According to r²SCAN, InAlN2 (R-3m) has a conventional cell volume (hexagonal axes) of 250.5 Å³, a number of formula units Z of 6 and a volume per atom of 10.44 Å³. At the revTPSS level, Co3Si (P6_3/mmc) shows a volume of the unit cell of 80.48 Å³, a number of atoms in the cell of 8 and a volume per atom of 10.06 Å³.